Simulation summary

NaDyTi2O6 (space group Imm2), (100) surface; r2SCAN+U; specific surface energy 1.26 J m-2
SrCu2GeSe4 (space group Ama2); r2SCAN meta-GGA; magnetic moment per atom 0.00 μ_B/atom